{"formula": "SnPbAu2Li4", "sg": "P-4m2", "xc": "DFT (r2SCAN)", "E above hull [meV/atom]": 0.0, "atomization energy per atom [eV per atom]": 2.90, "density of states at the Fermi energy [per eV per atom]": 0.25, "unenhanced Sommerfeld coefficient γ [mJ/(mol K²)]": 4.80, "crystallographic density D_x [g/cm³]": 8.78, "formation energy per atom including spin-orbit coupling [eV per atom]": -0.506}
{"formula": "Ti3NiGa2C", "sg": "Fd-3m", "xc": "DFT (r2SCAN)", "E above hull [meV/atom]": 0.0, "atomization energy per atom [eV per atom]": 5.33, "density of states at the Fermi energy [per eV per atom]": 0.76, "unenhanced Sommerfeld coefficient γ [mJ/(mol K²)]": 12.46, "crystallographic density D_x [g/cm³]": 6.43}
{"formula": "Y8P4Se3S", "sg": "R-3m", "xc": "DFT (r2SCAN)", "E above hull [meV/atom]": 4, "atomization energy per atom [eV per atom]": 5.63, "density of states at the Fermi energy [per eV per atom]": 0.35, "unenhanced Sommerfeld coefficient γ [mJ/(mol K²)]": 13.3, "crystallographic density D_x [g/cm³]": 4.95}
{"formula": "Al2Ni7Sc3", "sg": "R-3m", "xc": "DFT (r2SCAN)", "E above hull [meV/atom]": 33, "atomization energy per atom [eV per atom]": 4.85, "density of states at the Fermi energy [per eV per atom]": 0.73, "unenhanced Sommerfeld coefficient γ [mJ/(mol K²)]": 20.8, "crystallographic density D_x [g/cm³]": 6.11}
{"formula": "CoRh3Zn2", "sg": "P4/mmm", "xc": "DFT (r2SCAN)", "E above hull [meV/atom]": 8, "atomization energy per atom [eV per atom]": 4.29, "density of states at the Fermi energy [per eV per atom]": 0.46, "unenhanced Sommerfeld coefficient γ [mJ/(mol K²)]": 6.48, "crystallographic density D_x [g/cm³]": 10.42}
{"formula": "Zn2Pt5Ba5", "sg": "C2/m", "xc": "DFT (r2SCAN)", "E above hull [meV/atom]": 67, "atomization energy per atom [eV per atom]": 4.21, "density of states at the Fermi energy [per eV per atom]": 0.24, "unenhanced Sommerfeld coefficient γ [mJ/(mol K²)]": 6.8, "crystallographic density D_x [g/cm³]": 8.95, "formation energy per atom including spin-orbit coupling [eV per atom]": -0.697}
{"formula": "AlIr2Co2Ti2Mg", "sg": "P-4m2", "xc": "DFT (r2SCAN)", "E above hull [meV/atom]": 17, "atomization energy per atom [eV per atom]": 5.51, "density of states at the Fermi energy [per eV per atom]": 0.28, "unenhanced Sommerfeld coefficient γ [mJ/(mol K²)]": 5.36, "crystallographic density D_x [g/cm³]": 9.84, "formation energy per atom including spin-orbit coupling [eV per atom]": -0.708}
{"formula": "CuPdLaP2", "sg": "I-4m2", "xc": "DFT (r2SCAN)", "E above hull [meV/atom]": 42, "atomization energy per atom [eV per atom]": 4.67, "density of states at the Fermi energy [per eV per atom]": 0.33, "unenhanced Sommerfeld coefficient γ [mJ/(mol K²)]": 3.85, "crystallographic density D_x [g/cm³]": 7.20}
{"formula": "Fe5Sc2GeB2", "sg": "P4/mbm", "xc": "DFT (r2SCAN)", "E above hull [meV/atom]": 227, "atomization energy per atom [eV per atom]": 4.99, "density of states at the Fermi energy [per eV per atom]": 0.47, "unenhanced Sommerfeld coefficient γ [mJ/(mol K²)]": 11.1, "crystallographic density D_x [g/cm³]": 6.52}
{"formula": "Sr2PdPt2", "sg": "Immm", "xc": "DFT (r2SCAN)", "E above hull [meV/atom]": 15, "atomization energy per atom [eV per atom]": 4.65, "density of states at the Fermi energy [per eV per atom]": 0.40, "unenhanced Sommerfeld coefficient γ [mJ/(mol K²)]": 4.70, "crystallographic density D_x [g/cm³]": 9.64, "formation energy per atom including spin-orbit coupling [eV per atom]": -0.805}
{"formula": "IrRu2", "sg": "Cm", "xc": "DFT (r2SCAN)", "E above hull [meV/atom]": 12, "atomization energy per atom [eV per atom]": 6.62, "density of states at the Fermi energy [per eV per atom]": 0.79, "unenhanced Sommerfeld coefficient γ [mJ/(mol K²)]": 5.55, "crystallographic density D_x [g/cm³]": 15.91, "formation energy per atom including spin-orbit coupling [eV per atom]": -0.050}
{"formula": "Zn9Cu3Ba", "sg": "C2/m", "xc": "DFT (r2SCAN)", "E above hull [meV/atom]": 99, "atomization energy per atom [eV per atom]": 2.17, "density of states at the Fermi energy [per eV per atom]": 0.39, "unenhanced Sommerfeld coefficient γ [mJ/(mol K²)]": 12.0, "crystallographic density D_x [g/cm³]": 7.38}
{"formula": "Cu3Ni", "sg": "R-3m", "xc": "DFT (r2SCAN)", "E above hull [meV/atom]": 16, "atomization energy per atom [eV per atom]": 4.07, "density of states at the Fermi energy [per eV per atom]": 0.43, "unenhanced Sommerfeld coefficient γ [mJ/(mol K²)]": 4.04, "crystallographic density D_x [g/cm³]": 9.29}
{"formula": "tetragonal hafnium dihydride (HfH2)", "xc": "DFT (r2SCAN)", "E above hull [meV/atom]": 0.0, "atomization energy per atom [eV per atom]": 4.21, "density of states at the Fermi energy [per eV per atom]": 0.16, "unenhanced Sommerfeld coefficient γ [mJ/(mol K²)]": 1.11, "crystallographic density D_x [g/cm³]": 11.59, "formation energy per atom including spin-orbit coupling [eV per atom]": -0.537, "experimental value": "density 11.4 g/cm³, formation enthalpy -133 kJ/mol (298 K)"}
{"formula": "CuIrTiHf", "sg": "F-43m", "xc": "DFT (r2SCAN)", "E above hull [meV/atom]": 94, "atomization energy per atom [eV per atom]": 6.07, "density of states at the Fermi energy [per eV per atom]": 0.85, "unenhanced Sommerfeld coefficient γ [mJ/(mol K²)]": 7.96, "crystallographic density D_x [g/cm³]": 12.56, "formation energy per atom including spin-orbit coupling [eV per atom]": -0.560}
{"formula": "Ga3Ni2Sr2", "sg": "C2/m", "xc": "DFT (r2SCAN)", "E above hull [meV/atom]": 63, "atomization energy per atom [eV per atom]": 3.48, "density of states at the Fermi energy [per eV per atom]": 0.43, "unenhanced Sommerfeld coefficient γ [mJ/(mol K²)]": 7.14, "crystallographic density D_x [g/cm³]": 5.92}
{"formula": "HfAsSe", "sg": "Immm", "xc": "DFT (r2SCAN)", "E above hull [meV/atom]": 9, "atomization energy per atom [eV per atom]": 5.11, "density of states at the Fermi energy [per eV per atom]": 0.14, "unenhanced Sommerfeld coefficient γ [mJ/(mol K²)]": 0.96, "crystallographic density D_x [g/cm³]": 9.12, "formation energy per atom including spin-orbit coupling [eV per atom]": -1.188}
{"formula": "LaCa2Si4", "sg": "Immm", "xc": "DFT (r2SCAN)", "E above hull [meV/atom]": 3, "atomization energy per atom [eV per atom]": 4.47, "density of states at the Fermi energy [per eV per atom]": 0.41, "unenhanced Sommerfeld coefficient γ [mJ/(mol K²)]": 6.72, "crystallographic density D_x [g/cm³]": 3.47}
{"formula": "K2Co3AcF12", "sg": "R-3", "xc": "r2SCAN+U", "E above hull [meV/atom]": 66, "density of states at the Fermi energy [per eV per atom]": 0.30, "unenhanced Sommerfeld coefficient γ [mJ/(mol K²)]": 13.0, "crystallographic density D_x [g/cm³]": 4.36, "formation energy per atom including spin-orbit coupling [eV per atom]": -2.943}
{"formula": "Ga4InZn2", "sg": "Immm", "xc": "DFT (r2SCAN)", "E above hull [meV/atom]": 92, "atomization energy per atom [eV per atom]": 2.30, "density of states at the Fermi energy [per eV per atom]": 0.37, "unenhanced Sommerfeld coefficient γ [mJ/(mol K²)]": 6.02, "crystallographic density D_x [g/cm³]": 6.79}
{"formula": "PdCs6Sb2", "sg": "R-3m", "xc": "r2SCAN+rVV10", "E above hull [meV/atom]": 55, "atomization energy per atom [eV per atom]": 2.09, "density of states at the Fermi energy [per eV per atom]": 0.03, "unenhanced Sommerfeld coefficient γ [mJ/(mol K²)]": 0.72, "crystallographic density D_x [g/cm³]": 4.79, "formation energy per atom including spin-orbit coupling [eV per atom]": -0.460}
{"formula": "Sr2Al2Ge2P", "sg": "C2/m", "xc": "DFT (r2SCAN)", "E above hull [meV/atom]": 104, "atomization energy per atom [eV per atom]": 3.78, "density of states at the Fermi energy [per eV per atom]": 0.36, "unenhanced Sommerfeld coefficient γ [mJ/(mol K²)]": 5.95, "crystallographic density D_x [g/cm³]": 3.96}
{"formula": "Ga4Pt3", "sg": "C2/m", "xc": "DFT (r2SCAN)", "E above hull [meV/atom]": 97, "atomization energy per atom [eV per atom]": 4.63, "density of states at the Fermi energy [per eV per atom]": 0.35, "unenhanced Sommerfeld coefficient γ [mJ/(mol K²)]": 5.74, "crystallographic density D_x [g/cm³]": 11.4, "formation energy per atom including spin-orbit coupling [eV per atom]": -0.551}
{"formula": "LaNi4In", "sg": "Cmmm", "xc": "DFT (r2SCAN)", "E above hull [meV/atom]": 25, "atomization energy per atom [eV per atom]": 4.44, "density of states at the Fermi energy [per eV per atom]": 0.51, "unenhanced Sommerfeld coefficient γ [mJ/(mol K²)]": 7.14, "crystallographic density D_x [g/cm³]": 8.54}